Computed values

r2SCAN + SOC predicts that conduction-band electrons in Ag4CdGe2S7 (space group Cc, No. 9) has a thermopower S with 1e+18 carriers/cm³ at 600 K of -368 μV/K, a thermopower S with 1e+19 carriers/cm³ at 600 K of -183 μV/K and a thermopower S with 1e+20 carriers/cm³ at 600 K of -59 μV/K.

DFT-r2SCAN gives V2W (space group P-3m1) a bandwidth of the spin-wave dispersion of 103 meV.

DFT-r2SCAN gives Y3AuGa3Ge2 (space group P-62m, No. 189) a crystallographic density D_x of 7.40 g/cc.

DFT-r2SCAN predicts that ε-In2S3 (+1% biaxial strain in the (10-10) plane, other dimensions held) has a computed lowest direct bandgap of 1.052 eV. As measured, unstrained In2S3 (β, I41/amd) has a smallest direct gap of 2.03 eV (300 K, optical).